| formula | symmetry | system | functional | result | measured |
|---|---|---|---|---|---|
| Au2 Mg8 Pd1 | C2/m | - | r²SCAN | interband ε2 at 0.5 eV 115; interband ε2 at 0.75 eV 50; interband ε2 at 1 eV 30; interband ε2 at 1.25 eV 20; interband ε2 at 1.5 eV 17; interband ε2 at 2 eV 17 | - |
| alpha-SnO | P4/nmm | - | r²SCAN | crystal density 6.23 g cm⁻³; cohesion energy 4.38 eV atom⁻¹ | density = 6.45 g/cm³ (given as specific gravity), cohesive energy = 837.1 kJ/mol (standard enthalpy of atomisation at 298 K) |
| Ba2 Cu2 O5 | Pna21 | - | r²SCAN | convex hull distance ΔE_hull 28 meV per atom; cohesion energy 4.64 eV atom⁻¹; crystal density 5.26 g cm⁻³ | - |
| Ag1 Cu1 Zn1 | C2/m | - | r²SCAN | theoretical electronic band gap 0.0 eV | - |
| As2 Ba3 O6 | P-1 | - | r²SCAN | εs 14 | - |
| Al1 Ba1 Mg1 Pt1 | R3m | - | r²SCAN | unscreened plasma energy of the conduction electrons 4.18 eV; smallest principal value of unscreened ħω_p 1.08 eV; energy of the lowest plasmon mode 2.82 eV; transparency window width above the plasmon energy 0.00 eV; plasmonic quality factor −ε1/ε2 at 633 nm 0.81; percentage of solar radiation absorbed by an opaque slab 43 % | - |
| (11-20)-oriented As4 Ga1 In3 surface | P3m1 | d_slab = 10.5 Å | PET-OMat-S+D3(BJ) (machine-learned potential) | surface formation energy 0.6 J m-2 | - |
| Ta7Cu10Ga34 | Cmmm | - | r²SCAN | average atomic basin volume of tantalum from Bader analysis 15.5 Å^3; average atomic basin volume of copper from Bader analysis 14.3 Å^3; average atomic basin volume of gallium from Bader analysis 16.5 Å^3 | - |
| Mo1 Nb2 Ti1 | P4/mmm | - | GGA-PBEsol | compression modulus 178 GPa | - |
| Mg1 N2 Ni6 Zn1 | Fm-3m | - | r²SCAN | zz component of the N electric-field-gradient tensor in its principal axis system 0.00 ×10²¹ V/m² | - |
| M-YTaO4 | C2/c | Co on Ta's site | r2SCAN with HSE06 band edges | emission bandwidth at 300 K for electron capture by a center of charge -1 0.63 eV | - |
| V2 W3 | P-1 | - | r²SCAN | density of states at the Fermi level 0.56 per eV per atom | - |
| Br2 I4 Rb2 Tc1 | I4/mmm | - | r2SCAN+rVV10 | number of electrons in occupied 4p states per Br atom 5.4; bromine 4p band centre (filled states only, valence band top at zero) -2.28 eV | - |
| AuNbSe4 | P21/c | no spin | r2SCAN+rVV10 | crystal density 7.47 g cm⁻³; cohesion energy 4.11 eV atom⁻¹; Fermi-level density of states 0.255 per eV per atom | - |
| Al3 Fe1 Mn2 | P4/mmm | - | GGA-PBEsol | maximum on-site magnetic moment 2.09 Bohr magnetons; saturation magnetisation μ_0M_s 0.00 T; magnitude of the spin polarisation P at the Fermi energy 0.00 %; energetic preference for ferromagnetism over the lowest-lying alternative ordering -21 meV per magnetic atom | - |
| Ir2 Pd1 Sn4 | R-3m | 193Ir Mössbauer parameters | r²SCAN | isomeric shift of iridium referred to Ir metal 0.03 mm/s | - |